First-principles data

Formula	Space group	Theory	Result
alpha-Ga₂O₃	-	r2SCAN+rVV10	conventional cell volume (hexagonal axes, Z = 6) 287.4 Å³
CrI₂	P3̄1m	r2SCAN+rVV10	conventional cell volume (Z = 3) 279.3 Å³
Na2AgRhCl6	R3	r2SCAN+D3(BJ)	conventional cell volume (hexagonal axes) 712.4 Å³; number of formula units Z 3
vacancy-ordered double perovskite Rb₂SnBr₆	-	PBEsol	conventional cell volume 1200 Å³; number of atoms in the cell 36
V₂MoS₈	Cmm2	r2SCAN	conventional cell volume (Z = 2) 600.4 Å³
rock-salt NaBr	-	LDA	conventional cell volume 193.3 Å³; number of atoms in the cell 8
Ba₂VBr₆	P2₁/c	r2SCAN+U+rVV10	conventional cell volume (Z = 2) 567.9 Å³
Zn₂SiO₄	I4̄2m	r2SCAN	conventional cell volume (14 atoms) 172.7 Å³
NaCuNiF₆	P4₂nm	r2SCAN+U	conventional cell volume (18 atoms) 207.0 Å³
Ti₃RuAl₂	P4/mmm	HSE06	conventional cell volume 91.38 Å³; number of formula units Z 1; volume per atom 15.23 Å³
La₂MgRh₃Sb₄	P4̄m2	r2SCAN	conventional cell volume 227.0 Å³; number of atoms in the cell 10; volume per atom 22.70 Å³
TaNb₂AsO₁₀	Pm	PET-MAD-S 1.6 (machine-learned potential)	conventional cell volume 186.0 Å³; number of atoms in the cell 14